First-principles data

With r2SCAN, we obtain for Ge2 Ir1 K1 Pt1 (I-4m2) a mean interband ε2 from 800 to 2500 nm of 8.4.

With r2SCAN+rVV10, we obtain for Ag1 Al1 S1 Te1 (Cc) an elastic constant (C44) of 28.0 GPa, an elastic constant (C55) of 24.7 GPa, an elastic constant (C66) of 13.5 GPa, an elastic constant (C15) of -4.5 GPa, an elastic constant (C25) of 2.6 GPa and an elastic constant (C35) of -2.4 GPa.

Calculations on N2 Se1 Ti2 (P-3m1) with vdW-DF2 yield a volume of 14.0 Å³ per atom.

With r2SCAN, we obtain for K3 Li1 Na2 O6 Te1 (Cc) a strongest Raman line of 644 cm-1, a strongest Raman line percent of area of 53, a strongest Raman line efficiency of 92 ×10⁻⁹ per cm per sr, a total Raman efficiency of 180 ×10⁻⁹ per cm per sr and a mean electronic permittivity of 2.79.

With r2SCAN+U and HSE06, we obtain for Al4 Co1 O8 Zn1 (F-43m) a highest polar longitudinal frequency of 834 cm-1.

With r2SCAN, we obtain for Ba2NpRuO6 (Fm-3m) a site moments (Np) of 1.37 μB, a site moments (Ru) of -0.31 μB and a site moments (O) of -0.05 μB.

Calculations on Ac1 Bi2 K3 S6 (C2/m) with r2SCAN+rVV10 yield a mean on site force constant (K) of 37 N/m, a mean on site force constant (Bi) of 91 N/m, a mean on site force constant (Ac) of 128 N/m and a mean on site force constant (S) of 74 N/m.

With PET-MAD-S 1.6 (machine-learned potential), we obtain for Bi1 Cd1 Na1 (F-43m) a formation energy of -0.32 eV per atom.

With r2SCAN shifted to the HSE06 gap, we obtain for Ga5P3Se3 (Pmm2) a refractive index at 589 nm (along a) of 3.04, a refractive index at 589 nm (along b) of 3.07 and a refractive index at 589 nm (along c) of 3.08.

Calculations on Sc2Rh2O7 (Fd-3m) with r2SCAN yield an electrons per atom (filled shells, Sc 3d) of 1.1, a band centre from the Fermi level (filled shells, Sc 3d) of -3.77 eV, an electrons per atom (filled shells, Rh 4d) of 6.9, a band centre from the Fermi level (filled shells, Rh 4d) of -3.20 eV, an electrons per atom (filled shells, O 2p) of 4.9 and a band centre from the Fermi level (filled shells, O 2p) of -3.76 eV.

Calculations on Ge1 Pb1 S4 Tl2 (P2_1/c) with r2SCAN+rVV10 yield a mean Bader basin volume (Tl) of 29.9 Å³, a mean Bader basin volume (Pb) of 25.1 Å³, a mean Bader basin volume (Ge) of 12.2 Å³ and a mean Bader basin volume (S) of 28.4 Å³.

Calculations on Ca1 Co1 F6 Zn1 (P-31c) with r2SCAN+U and HSE06 yield a static dielectric constant of 6.6.